First-principles data

compound	space group	functional	remark	result
LaPb₂SSe₄SnTl	P6₃mc	DFT (r2SCAN)	-	volume of the unit cell 600.2 Å³; number of formula units Z 2
FeMoTi₂	P2/m	DFT (PBE)	-	volume of the unit cell 58.24 Å³; number of formula units Z 1; volume per atom 14.56 Å³
F₁₂Sr₂TaY	C222	DFT-LDA	-	volume of the unit cell 427.3 Å³; number of atoms in the cell 32
Ca4ZnS5	R-3m	DFT (r2SCAN)	-	volume of the unit cell (hexagonal axes) 650.1 Å³; number of formula units Z 3
Cs3PbF5	P63mc	DFT (r2SCAN)	-	volume of the unit cell (Z = 2) 506.2 Å³
Al₈Hf	I4/mmm	PET-OMat-S (machine-learned potential)	-	volume of the unit cell (Z = 2) 307.4 Å³
AgCsF₆TiTl	F-43m	SevenNet-l3i5 (machine-learned potential)	-	volume of the unit cell 872.7 Å³; number of formula units Z 4
Cm₂Ti₂O₅S₂	I4/mmm	r²SCAN+rVV10	-	volume of the unit cell (22 atoms) 335.7 Å³; volume per atom 15.26 Å³
Al₂O₇Si₂	C2/m	DFT (r2SCAN)	-	volume of the unit cell 215.2 Å³; number of formula units Z 2
BaNi₂O₆Sr	Fm-3m	HSE12s	doubtful	volume of the unit cell 474.9 Å³; number of atoms in the cell 40
Sb	I4/mmm	DFT (PBEsol)	-	volume of the unit cell 52.64 Å³; number of atoms in the cell 2
dimagnesium carbide (Mg₂C)	Fm-3m	DFT-LDA	-	volume of the unit cell (Z = 4) 154.6 Å³
Cr₂Hf₄In₅	P2/m	DFT (r2SCAN)	-	volume of the unit cell 229.4 Å³; number of formula units Z 1
BiHZr	P-6m2	r²SCAN+rVV10	-	volume of the unit cell (3 atoms) 51.48 Å³
Cu₃O₄Ti	Cm	MACE-MPA-0 (machine-learned potential)	-	volume of the unit cell (Z = 2) 211.5 Å³
C₂O₆Rb₂Zn	R-3m	DFT (r2SCAN)	-	volume of the unit cell (hexagonal axes) 433.0 Å³; number of formula units Z 3; volume per atom 13.12 Å³
ClMnO₃Sr₂	P4/nmm	DFT (PBE)	-	volume of the unit cell (Z = 2) 227.9 Å³
Ba2NbPbO6	Amm2	MACE-MPA-0 (machine-learned potential)	-	volume of the unit cell 337.5 Å³; number of formula units Z 2
K₂SSb₂SeTe₂	P1	DFT (PBEsol)	-	volume of the unit cell 272.7 Å³; number of formula units Z 1
calcium pyrotantalate (Ca₂Ta₂O₇)	Fd-3m	MACE-MPA-0 (machine-learned potential)	-	volume of the unit cell 1176 Å³; number of formula units Z 8
copper(II) fluorosulfate (CuS₂O₆F₂)	P-1	r²SCAN+U+rVV10	-	volume of the unit cell (11 atoms) 140.0 Å³
BiGeSe	C2/m	rev-vdW-DF2	-	volume of the unit cell (12 atoms) 355.9 Å³
B₂Co₂ReV	Pmn2₁	DFT (r2SCAN)	-	volume of the unit cell 114.1 Å³; number of formula units Z 2; volume per atom 9.510 Å³
BaCuP	P6₃/mmc	PET-OMAD-S (machine-learned potential)	-	volume of the unit cell 135.2 Å³; number of formula units Z 2